r2SCAN+U+rVV10 predicts that triclinic Rb2MnGeI6 (P1) has an electron density-of-states effective mass of 0.91 m_0, a conduction-band effective DOS at 300 K of 2.2e+19 cm^-3, a spacing of the two lowest conduction bands in the spin channel of the CBM of 0.38 eV, a hole eff. mass of 3.5 m_0, a density of states effective mass of holes of 4.1 m_0 and a valence band effective density of states Nv at 300 K of 2.1e+20 cm^-3.
r2SCAN+rVV10 predicts that monoclinic RbSb (rubidium antimonide) (P2_1/c) has an electron density-of-states effective mass of 0.82 m_0, a conduction-band effective DOS at 300 K of 1.9e+19 cm^-3, a gap to the next-higher conduction band of 0.31 eV, a hole eff. mass of 1.4 m_0, a density of states effective mass of holes of 3.0 m_0 and a valence band effective density of states Nv at 300 K of 1.3e+20 cm^-3.
r²SCAN predicts that Sr2AlRuO6 (R-3m) has an electron density-of-states effective mass of 4.0 m_0, a conduction-band effective DOS at 300 K of 2e+20 cm^-3, a spacing of the two lowest conduction bands in the spin channel of the CBM of 0.10 eV, a hole eff. mass of 4.4 m_0, a density of states effective mass of holes of 7.1 m_0 and a valence band effective density of states Nv at 300 K of 4.8e+20 cm^-3.
r2SCAN+U+rVV10 gives monoclinic Na2Fe2Cl7 (sodium iron chloride) (P2_1) an electron density-of-states effective mass of 15 m_0, a conduction-band effective DOS at 300 K of 1.5e+21 cm^-3, a spacing of the two lowest conduction bands in the spin channel of the CBM of 0.00 eV, an energy of the opposite-spin conduction band minimum above the CBM of 2.01 eV, a density of states effective mass of holes of 21 m_0 and a valence band effective density of states Nv at 300 K of 2.3e+21 cm^-3.
r2SCAN+rVV10 gives hexagonal GdTmH2Cl4 (P-6m2) an electron density-of-states effective mass of 18 m_0, a conduction-band effective DOS at 300 K of 1.9e+21 cm^-3, a spacing of the two lowest conduction bands in the spin channel of the CBM of 0.00 eV, a hole eff. mass of 2.6 m_0, a density of states effective mass of holes of 2.9 m_0 and a valence band effective density of states Nv at 300 K of 1.2e+20 cm^-3.
r2SCAN+rVV10 predicts that rock-salt PbTe (Fm-3m) has an electron density-of-states effective mass of 0.48 m_0, a conduction-band effective DOS at 300 K of 8.4e+18 cm^-3, a gap to the next-higher conduction band of 0.35 eV, a hole eff. mass of 0.14 m_0, a density of states effective mass of holes of 0.45 m_0 and a valence band effective density of states Nv at 300 K of 7.5e+18 cm^-3. When it is measured, the hole mass is 0.14 m_e (halite, density-of-states).
r2SCAN+rVV10 gives monoclinic AgCdInSe3 (silver cadmium indium selenide) (Cm) an electron density-of-states effective mass of 0.064 m_0, a conduction-band effective DOS at 300 K of 4.1e+17 cm^-3, a gap to the next-higher conduction band of 2.45 eV, a hole eff. mass of 0.58 m_0, a density of states effective mass of holes of 2.3 m_0 and a valence band effective density of states Nv at 300 K of 9e+19 cm^-3.
r2SCAN+rVV10 gives monoclinic KNbPSe5 (C2/m) an electron density-of-states effective mass of 1.6 m_0, a conduction-band effective DOS at 300 K of 5.2e+19 cm^-3, a gap to the next-higher conduction band of 0.44 eV, a hole eff. mass of 6.1 m_0, a density of states effective mass of holes of 6.4 m_0 and a valence band effective density of states Nv at 300 K of 4e+20 cm^-3.
r2SCAN+rVV10 gives triclinic SrAs2S4 (P1) an electron density-of-states effective mass of 1.1 m_0, a conduction-band effective DOS at 300 K of 2.7e+19 cm^-3, a gap to the next-higher conduction band of 0.54 eV, a hole eff. mass of 1.9 m_0, a density of states effective mass of holes of 4.2 m_0 and a valence band effective density of states Nv at 300 K of 2.2e+20 cm^-3.